First-principles data

Task: estimate the PBE+D3 result for ordered Al₀.₅Ga₀.₅N (P4/mmm, #123).
Answer: cell volume (4 atoms) 35.99 Å³ and volume per atom 8.997 Å³

Task: estimate the SOGGA11 result for Ga2PSb (C2/m).
Answer: cell volume 163.6 Å³ and number of formula units Z 2

Q: What does DFT-PBEsol give for LiHfPtTl (F-43m)?
A: The cell volume is 271.3 Å³, the number of atoms in the cell is 16 and the volume per atom is 16.96 Å³.

Q: What does DFT-PBEsol give for CrMo₂CN₂ (Imm2, #44)?
A: The cell volume is 114.6 Å³, the number of atoms in the cell is 12 and the volume per atom is 9.553 Å³.

Task: estimate the PET-MAD-S 1.6+D3(BJ) (machine-learned potential) result for MgZnBr₄ (P2/m, #10).
Answer: cell volume 153.4 Å³ and number of formula units Z 1

Task: estimate the r²SCAN+rVV10 result for As4Se3 (R-3m).
Answer: cell volume (hexagonal axes, 21 atoms) 481.7 Å³ and volume per atom 22.94 Å³

Task: estimate the DFT-PBEsol result for FePtGeSi (P2₁, #4) (remark: doubtful).
Answer: cell volume (8 atoms) 108.0 Å³ and volume per atom 13.50 Å³

Task: estimate the DFT-r2SCAN result for eta-Ti₃NiAl₂N.
Answer: cell volume (112 atoms) 1450 Å³

Q: What does DFT-PBE give for Zr2Hf4C5N (C2)?
A: The cell volume is 302.5 Å³, the number of atoms in the cell is 24 and the volume per atom is 12.60 Å³.

Q: What does r²SCAN+rVV10 give for BiPo₂Te₃ (Cmcm, #63)?
A: The cell volume (24 atoms) is 819.8 Å³ and the volume per atom is 34.16 Å³.

Task: estimate the DFT-PBEsol result for IrGa₂O₆ (Pnnm, #58).
Answer: cell volume (Z = 2) 193.5 Å³

Q: What does DFT-r2SCAN give for Ni₅Cu₄ (I4/mmm, #139) (remark: doubtful)?
A: The cell volume is 195.7 Å³, the number of atoms in the cell is 18 and the volume per atom is 10.87 Å³.

Q: What does r²SCAN+U give for BaCa₃Ni₄(SO₄)₈ (C2, #5)?
A: The cell volume (96 atoms) is 1200 Å³.

Task: estimate the DFT-r2SCAN result for MgPtRh2O6 (Cmmm).
Answer: cell volume (Z = 2) 220.6 Å³

Task: estimate the DFT-r2SCAN result for Cu₃BiO₄ (I4̄2m, #121).
Answer: cell volume 187.6 Å³, number of atoms in the cell 16 and volume per atom 11.72 Å³

Q: What does DFT-r2SCAN give for SrCuCr₂O₈ (P1̄, #2)?
A: The cell volume (Z = 1) is 149.4 Å³.

Task: estimate the DFT-PBEsol result for Ir₉Si₁₀ (P2₁/m, #11).
Answer: cell volume (38 atoms) 557.5 Å³ and volume per atom 14.67 Å³

Task: estimate the r²SCAN+rVV10 result for Ni₂Se₃ (P3̄1c, #163).
Answer: cell volume (Z = 4) 344.0 Å³

Task: estimate the r²SCAN+D3(BJ) result for antifluorite lithium sulphide.
Answer: cell volume (12 atoms) 181.2 Å³

Task: estimate the DFT-r2SCAN result for CuVF₆ (R3̄, #148).
Answer: cell volume (hexagonal axes, 24 atoms) 283.6 Å³

Task: estimate the rev-vdW-DF2 result for CsAu₃ (R3̄m, #166).
Answer: cell volume (hexagonal axes) 370.9 Å³ and number of atoms in the cell 12

Q: What does DFT-r2SCAN give for W₉Si₁₈N₃₆F (P6̄m2, #187)?
A: The cell volume is 692.5 Å³, the number of formula units Z is 1 and the volume per atom is 10.82 Å³.

Task: estimate the r²SCAN+U+rVV10 result for CoCrF₇ (I4̄, #82).
Answer: cell volume (72 atoms) 853.2 Å³

Task: estimate the DFT-r2SCAN result for RhCoNi2Ag2 (P1) (remark: doubtful: it relaxed to a cell whose proportions differ from the given one's by over 8%).
Answer: cell volume (Z = 1) 81.72 Å³

Q: What does rev-vdW-DF2 give for HfTi₂Te₅Se (Cc, #9)?
A: The cell volume is 968.8 Å³ and the number of atoms in the cell is 36.

Q: What does r²SCAN+rVV10 give for Sn₂GeSiO₈ (P2, #3)?
A: The cell volume is 119.5 Å³ and the number of formula units Z is 1.

Q: What does DFT-r2SCAN give for In₃GaBSb₅ (R3m, #160)?
A: The cell volume (hexagonal axes, Z = 3) is 916.4 Å³.

Task: estimate the PET-OMat-S (machine-learned potential) result for Mo4Pd (Fmmm).
Answer: cell volume 312.7 Å³ and number of atoms in the cell 20

Task: estimate the DFT-r2SCAN result for Mn6PdPt3Ni4 (P1) (remark: not the ground state).
Answer: cell volume (14 atoms) 192.9 Å³

Q: What does DFT (LDA) give for lutetium monogermanide (Cmcm, #63)?
A: The cell volume is 158.7 Å³, the number of atoms in the cell is 8 and the volume per atom is 19.84 Å³.

Q: What does PET-OMAD-S (machine-learned potential) give for TiOs₂Si (Fm3̄m, #225)?
A: The cell volume (Z = 4) is 214.0 Å³.

Task: estimate the DFT-r2SCAN result for Pa₃Tc₂CoSn₃ (P6̄2m, #189).
Answer: cell volume (Z = 1) 184.7 Å³ and volume per atom 20.52 Å³